Calculated properties

When RbKSe3 in Cmc21 is calculated with r2SCAN+rVV10, the electron effective mass is 0.52 m_e. When RbNa2UBr6 in R3 is calculated with hybrid DFT (HSE06), the sizes of the largest moments within atomic spheres (U) is 2.79 μB.